First-principles data

When Sn₃KAs₃ (space group No. 62) is calculated with the study of doping limits (r²SCAN, against HSE06's band edges), the p-type doping limit above the VBM is -0.23 eV. We ran the study of doping limits (r²SCAN, against HSE06's band edges) on Sn₂PbO₆ (space group No. 60) and found that its p-type doping limit above the VBM is 0.97 eV and its n-type pinning energy below the CBM is -2.10 eV.